Calculated properties

## Hg2AlGa3Se4Te4 (space group C2)
PET-OMAD-S (machine-learned potential) results
cell volume V: 795.2 Å³
number of formula units Z: 2